First-principles data

With r2SCAN+rVV10 with HSE06 band edges, we obtain for Cmcm ScGe(010) on I-42m Cu2ZnGeSe4(001) (remark: this method failed a lab check: a barrier's change between two metals on one substrate) a Φ$_{Bn}$ of -0.08 eV and a Φ$_{Bp}$ of 0.88 eV.